Simulation summary

Within PET-OMAD, orthorhombic CaGeOsSi (Cmcm, #63) is found to have an isochore slope dP/dT at 300 K computed with a machine-learned force field of 3.20 MPa/K.